Calculated properties

When indium(III) phosphate (Pnma) (temperature: 600 K) is calculated with r2SCAN, the median free path (heat carriers) is 11 nm, the median speed (heat carriers) is 2.9 km/s and the median lifetime (heat carriers) is 3.3 ps.

We ran r2SCAN on the Mg-Rh-Ga compound Mg2Rh2Ga (P4/mbm) and found that its bulk modulus is 117 GPa.

We ran PET-OMat-S (machine-learned potential) on the Mn-Ni-Cu compound MnNi2Cu (I4/mmm) (remark: without LO-TO splitting) and found that its highest zone-center phonon is 268 cm⁻¹.

We ran r2SCAN on HgBeS2 (mercury beryllium sulfide) (Cm) (remark: signs depend on the cell's orientation) and found that its second-harmonic coefficient (d33) is 29.9 pm/V, its second-harmonic coefficient (d11) is 27.4 pm/V, its second-harmonic coefficient (d13) is -18.9 pm/V, its second-harmonic coefficient (d31) is 13.7 pm/V, its second-harmonic coefficient (d12) is -12.9 pm/V and its second-harmonic coefficient (d32) is -12.2 pm/V.

We ran r2SCAN on NbMoGaC (niobium molybdenum gallium carbide) (P63mc) and found that its field gradient Vzz (C) is -0.02 ×10²¹ V/m².

We ran r2SCAN on ScNiSi/O-terminated diamond (001) and found that its interface energy is -6.00 J/m².

We ran r²SCAN+rVV10 shifted to the HSE06 gap on CaAg2SiTe4 (I-42m) and found that its refractive index at long wavelengths is 2.72, its electronic permittivity is 7.41, its refractive index at 589 nm is 3.21, its birefringence at long wavelengths is 0.032, its birefringence at 589 nm is 0.046 and its onset of direct absorption at 1 per μm is 2.16 eV.

When SCOC (I4/mmm) is calculated with r2SCAN, the magnetic moment is 0.00 μB per atom.